Calculated properties

At the r²SCAN+D3(BJ) level, La5NS4 (space group R-3m) shows an E_f of -2.33 eV/atom. At the r²SCAN level, V3Pd2 (space group I4/mmm) shows a bare conduction-electron plasma energy Ep of 3.42 eV, an energy of the lowest plasmon mode of 11.04 eV, a localized surface plasmon resonance quality factor −ε1/ε2 at 633 nm of 0.02, a solar absorptance αs (opaque) of 35 %, a luminous transmittance T_lum for a 10 nm thin film of 13 % and an avg. Im ε_inter for λ from 800 to 2500 nm of 56. According to r²SCAN, the (001) surface of TiW (space group Amm2) (ending in Ti over 3 W and, on the other side, ending in Ti3W over 3 W) has an averaged surface energy E_surf of 2.62 J/m2 and an average isotropic surface stress (positive = tensile) of 2.8 N/m. According to r²SCAN+SOC, the Hf3TaRh2(110) surface (space group P4/mmm) (slab thickness = 4.6 Å) has an E_vac − EF of 3.99 eV.